Calculated properties

zinc-blende GaAs was studied in r2SCAN, where its total spin moment equals 0.00 μB/formula unit.

Within r2SCAN, WNb2CrN4 (P-3m1) (remark: not the ground state) is found to have a total spin moment of 3.04 μB/formula unit.

rhombohedral Cu1 Fe3 Si4 (#146) was studied in PBEsol (remark: another spin order may be lower), where its total spin moment equals 0.93 μB/formula unit.

orthorhombic K2 O2 Zn1 (#72) was studied in r2SCAN+rVV10, where its total spin moment equals 0.00 μB/formula unit.

Within r2SCAN, MnFe3B (Cmcm) is found to have a total spin moment of 10.32 μB/formula unit.

Within r2SCAN, tetragonal Mo2 O8 Sm1 Tl1 (#126) (remark: 4f moments left out) is found to have a total spin moment of 0.00 μB/formula unit.

Within PBEsol, monoclinic Cr1 N3 Ti2 (#15) (remark: another spin order may be lower) is found to have a total spin moment of 1.61 μB/formula unit.

Within PBEsol, orthorhombic B4 Mn1 V2 (#71) (remark: another spin order may be lower) is found to have a total spin moment of 1.51 μB/formula unit.

Within HSEsol, tetragonal As1 In2 P1 (#115) is found to have a total spin moment of 0.00 μB/formula unit.

Within r2SCAN, tetragonal Cl1 Na1 O4 (#121) is found to have a total spin moment of 0.00 μB/formula unit.

Within r2SCAN+rVV10, tetragonal Cd4 Se5 Zn1 (#119) is found to have a total spin moment of 0.00 μB/formula unit.

tetragonal N3 Zr4 (#123) was studied in r2SCAN, where its total spin moment equals 0.00 μB/formula unit.

Tc3Al (P4/mmm) was studied in r2SCAN, where its total spin moment equals 0.00 μB/formula unit.

monoclinic Cu1 Ga3 Hf3 (#12) was studied in r2SCAN, where its total spin moment equals 0.00 μB/formula unit.

Within r2SCAN+rVV10, tetragonal Bi2 Cu1 Hf2 (#139) (remark: the magnetic order is undecided) is found to have a total spin moment of 0.00 μB/formula unit.

Within r2SCAN, orthorhombic Co1 Cu1 O4 Sr2 (#47) is found to have a total spin moment of 0.00 μB/formula unit.